Simulation summary

compound & symmetry & case & functional & result & measured \\
\hline
B₂PSb & P4̄m2, tetragonal & at 4 GPa & PBEsol & lowest Γ-point phonon frequency excluding acoustic modes (imaginary reported as negative) 198.6 cm-1; average κL at room temperature 220.5 W/m·K; basal-plane (⊥ c) lattice thermal conductivity at room temperature 252.2 W/m·K; c-axis lattice thermal conductivity at room temperature 157.0 W/m·K; orientation-averaged phonon thermal conductivity at room temperature for isotopically pure material 290.7 W/m·K & - \\
Hf2NbN3 & P-3m1 & - & PBEsol & DOS within ~0.2 eV of EF 0.335 states/eV per atom; directionally averaged bare plasma frequency 8.213 eV; ħω_p,ab 8.629 eV; c-axis unscreened plasma energy 7.309 eV; product of resistivity and electron mean free path, averaged over directions 6.984 10⁻¹⁶ Ω m²; basal-plane ρλ 6.205 10⁻¹⁶ Ω m² & - \\
CdCuAl₄O₈ & F4̄3m, cubic & - & WC & net magnetic moment μ 0.07 μ_B/atom & - \\
pyrochlore AlF₃ & - & - & r2SCAN & ΔHf -3.85 eV atom⁻¹ & AlF3 (α, R-3c): formation enthalpy = -3.9154 eV/atom (298 K) \\
InAl₂P₂As & I4̄m2, tetragonal & (001)-plane biaxial strain: -1.5% & PBEsol & theoretical energy band gap 1.28 eV & - \\
CuCr2Se3Cl & R-3m & - & r2SCAN+rVV10 & D_calc 5.17 g/cm^3; decomposition energy (negative if stable) 61 meV atom⁻¹; crystal binding energy relative to isolated atoms 3.81 eV atom⁻¹ & - \\
hexagonal WC & - & (0001)-plane biaxial strain: +1% & r2SCAN & ρ0λ along c 34.12 10⁻¹⁶ Ω m²; strain energy Es 5.884 meV atom⁻¹; mean in-plane stress σ∥ (positive = tensile) 8.866 GPa & - \\
KSi2BO6 & P1 & - & DD-r2SCANH & lowest direct band-to-band transition energy minus band gap in DD-r2SCANH 0.00 eV & - \\
BaCr₂F₇ & Imma, orthorhombic & - & PBE & D_calc 3.72 g/cm^3; crystal binding energy relative to isolated atoms 4.73 eV atom⁻¹; electronic density of states at the Fermi level N(EF) 0.28 per eV per atom & - \\
BaZnF₄ & I4₁/a, tetragonal & - & r2SCAN & D_calc 4.64 g/cm^3; decomposition energy (negative if stable) 47 meV atom⁻¹; crystal binding energy relative to isolated atoms 4.53 eV atom⁻¹ & - \\
Cs₃AsCl₆ & R3̄c, rhombohedral & - & r2SCAN+rVV10 & D_calc 3.12 g/cm^3; decomposition energy (negative if stable) 48 meV atom⁻¹; crystal binding energy relative to isolated atoms 3.11 eV atom⁻¹ & - \\
HfNbCo2 & Fm-3m & - & r2SCAN & net magnetic moment μ 0.77 μ_B/atom & - \\